PBEsol+DMFT predicts that Mo2Ir in I4/mmm (remark: doubtful: differences from other cells or methods may come from unequal k-meshes, smearings or other settings) has a quasiparticle mass renormalization of 1.075.